LaAu2Bi (P63/mmc) by r²SCAN+rVV10 -> nearest neighbours (Au–Au) 2.78 Å, nearest neighbours (Au–Bi) 3.00 Å, nearest neighbours (La–Au) 3.16 Å